DFT results

AuS (C2/m, No. 12), holes | r2SCAN with spin–orbit coupling (remark: The undoped crystal's own electrons and holes change the coefficient by 10 μV/K or more up to 10¹⁸ per cm³ at 600 K and up to 10¹⁹ at 900 K, and the second set's often at heavier doping and lower temperature too. Those values, of which some even have their sign reversed, hang on the gap, and on giving electrons and holes the same relaxation time. r2SCAN usually makes a gap too narrow. HSE06 gives these bands a gap of 1.00 eV) | thermoelectric power at 900 K and a carrier density of 1e+18 cm⁻³ -123 μV K⁻¹ | thermoelectric power at 900 K and a carrier density of 1e+19 cm⁻³ 184 μV K⁻¹ | thermoelectric power at 900 K and a carrier density of 1e+20 cm⁻³ 321 μV K⁻¹ | thermoelectric power at 900 K and a carrier density of 1e+21 cm⁻³ 158 μV K⁻¹
La2YSbO7 (Imma), holes | HSE06 with spin–orbit coupling | thermoelectric power at 900 K and a carrier density of 1e+18 cm⁻³ 705 μV K⁻¹ | thermoelectric power at 900 K and a carrier density of 1e+19 cm⁻³ 506 μV K⁻¹ | thermoelectric power at 900 K and a carrier density of 1e+20 cm⁻³ 310 μV K⁻¹ | thermoelectric power at 900 K and a carrier density of 1e+21 cm⁻³ 128 μV K⁻¹
AlSiCN (P3m1, No. 156), CB electrons | HSE06 with spin–orbit coupling | thermoelectric power at 900 K and a carrier density of 1e+18 cm⁻³ -707 μV K⁻¹ | thermoelectric power at 900 K and a carrier density of 1e+19 cm⁻³ -509 μV K⁻¹ | thermoelectric power at 900 K and a carrier density of 1e+20 cm⁻³ -315 μV K⁻¹ | thermoelectric power at 900 K and a carrier density of 1e+21 cm⁻³ -141 μV K⁻¹
La3TaO7 (Cmmm, No. 65), CB electrons | HSE06 with spin–orbit coupling | thermoelectric power at 900 K and a carrier density of 1e+18 cm⁻³ -712 μV K⁻¹ | thermoelectric power at 900 K and a carrier density of 1e+19 cm⁻³ -514 μV K⁻¹ | thermoelectric power at 900 K and a carrier density of 1e+20 cm⁻³ -316 μV K⁻¹ | thermoelectric power at 900 K and a carrier density of 1e+21 cm⁻³ -133 μV K⁻¹
CoPSe (Pbca, No. 61), CB electrons | r2SCAN with spin–orbit coupling (remark: The undoped crystal's own electrons and holes change the coefficient by 10 μV/K or more up to 10¹⁹ per cm³ at 900 K, and the second set's often at heavier doping and lower temperature too. Those values hang on the gap, and on giving electrons and holes the same relaxation time. r2SCAN usually makes a gap too narrow) | thermoelectric power at 900 K and a carrier density of 1e+18 cm⁻³ -165 μV K⁻¹ | thermoelectric power at 900 K and a carrier density of 1e+19 cm⁻³ -525 μV K⁻¹ | thermoelectric power at 900 K and a carrier density of 1e+20 cm⁻³ -368 μV K⁻¹ | thermoelectric power at 900 K and a carrier density of 1e+21 cm⁻³ -193 μV K⁻¹
cotunnite (PbCl2) (Pnma), electrons | r2SCAN with spin–orbit coupling | thermoelectric power at 900 K and a carrier density of 1e+18 cm⁻³ -804 μV K⁻¹ | thermoelectric power at 900 K and a carrier density of 1e+19 cm⁻³ -606 μV K⁻¹ | thermoelectric power at 900 K and a carrier density of 1e+20 cm⁻³ -407 μV K⁻¹ | thermoelectric power at 900 K and a carrier density of 1e+21 cm⁻³ -211 μV K⁻¹
Ba3Sc2S6 (I4/mmm), holes | r2SCAN with spin–orbit coupling | thermoelectric power at 900 K and a carrier density of 1e+18 cm⁻³ 610 μV K⁻¹ | thermoelectric power at 900 K and a carrier density of 1e+19 cm⁻³ 414 μV K⁻¹ | thermoelectric power at 900 K and a carrier density of 1e+20 cm⁻³ 223 μV K⁻¹ | thermoelectric power at 900 K and a carrier density of 1e+21 cm⁻³ 89 μV K⁻¹
TlSb4F13 (I-4, No. 82), CB electrons | HSE06 with spin–orbit coupling | thermoelectric power at 900 K and a carrier density of 1e+18 cm⁻³ -729 μV K⁻¹ | thermoelectric power at 900 K and a carrier density of 1e+19 cm⁻³ -530 μV K⁻¹ | thermoelectric power at 900 K and a carrier density of 1e+20 cm⁻³ -335 μV K⁻¹ | thermoelectric power at 900 K and a carrier density of 1e+21 cm⁻³ -155 μV K⁻¹